Simulation summary

KAlC2O6 (R-3), species: CO2
functional: r2SCAN+rVV10
energy to give off CO2: 0.91 eV per molecule
mass that the first step gives off as CO2: 35.5 %